DFT results

## orthorhombic AgSY3 (Pnma), neutral vacancy on the silver sublattice
r²SCAN results
vacancy-induced change in total magnetic moment: 0.97 μB